First-principles data

DFT-PBE run on triclinic Mo6PbSe4S4 (#2) finished: cell volume V = 308.8 Å³, number of formula units Z = 1
RPBE run on cubic tungsten trioxide finished: cell volume V = 56.71 Å³, number of formula units Z = 1, volume per atom = 14.18 Å³